First-principles data

ScMgB4 (space group Immm)
functional: DFT-r2SCAN
principal EFG component Vzz at the Sc site: 1.38 ×10²¹ V/m²
Sc quadrupolar asymmetry parameter ηQ: 0.18
abs(CQ) for Sc: 7.36 MHz
highest ν_NQR(Sc): 1.57 MHz
principal EFG component Vzz at the Mg site: -0.77 ×10²¹ V/m²
Mg quadrupolar asymmetry parameter ηQ: 0.24

EuYSi4N7 (space group P6_3mc)
functional: DFT-r2SCAN
principal EFG component Vzz at the Eu site: 0.47 ×10²¹ V/m²
Eu quadrupolar asymmetry parameter ηQ: 0.00
abs(CQ) for Eu: 10.3 MHz
highest ν_NQR(Eu): 3.09 MHz
principal EFG component Vzz at the Y site: -1.57 ×10²¹ V/m²
Y quadrupolar asymmetry parameter ηQ: 0.00

Y2Pt4ZnSn3 (space group P-4m2)
functional: DFT-r2SCAN
principal EFG component Vzz at the Y site: 5.20 ×10²¹ V/m²
Y quadrupolar asymmetry parameter ηQ: 0.24
principal EFG component Vzz at the Zn site: -1.79 ×10²¹ V/m²
Zn quadrupolar asymmetry parameter ηQ: 0.00
abs(CQ) for Zn: 5.29 MHz
highest ν_NQR(Zn): 1.59 MHz

Ba8Rh3RuO16 (space group I4/mmm)
functional: DFT-r2SCAN
principal EFG component Vzz at the Ru site: -5.37 ×10²¹ V/m²
Ru quadrupolar asymmetry parameter ηQ: 0.00
abs(CQ) for Ru: 59.8 MHz
highest ν_NQR(Ru): 17.9 MHz

Sr2Zn3Ga4Ge (space group P-4m2)
functional: DFT-r2SCAN
principal EFG component Vzz at the Sr site: -2.26 ×10²¹ V/m²
Sr quadrupolar asymmetry parameter ηQ: 0.89
abs(CQ) for Sr: 16.7 MHz
highest ν_NQR(Sr): 2.59 MHz
principal EFG component Vzz at the Ge site: -7.58 ×10²¹ V/m²
Ge quadrupolar asymmetry parameter ηQ: 0.00

BaBiO2(NO3) (space group Cm)
functional: DFT-r2SCAN
principal EFG component Vzz at the Ba site: 4.11 ×10²¹ V/m²
Ba quadrupolar asymmetry parameter ηQ: 0.95
abs(CQ) for Ba: 23.5 MHz
highest ν_NQR(Ba): 13.4 MHz
principal EFG component Vzz at the Bi site: -40.0 ×10²¹ V/m²
Bi quadrupolar asymmetry parameter ηQ: 0.40

Y3PtAl3Ge2 (space group P-62m)
functional: DFT-r2SCAN
principal EFG component Vzz at the Y site: 0.99 ×10²¹ V/m²
principal EFG component Vzz at the Al site: -1.89 ×10²¹ V/m²
Al quadrupolar asymmetry parameter ηQ: 0.15
abs(CQ) for Al: 6.70 MHz
highest ν_NQR(Al): 2.00 MHz

Fr2RbFeF6 (space group Fm-3m)
functional: r2SCAN+U
principal EFG component Vzz at the Fr site: 0.00 ×10²¹ V/m²
principal EFG component Vzz at the Rb site: 0.00 ×10²¹ V/m²
principal EFG component Vzz at the Fe site: 0.00 ×10²¹ V/m²
principal EFG component Vzz at the F site: 5.63 ×10²¹ V/m²
F quadrupolar asymmetry parameter ηQ: 0.00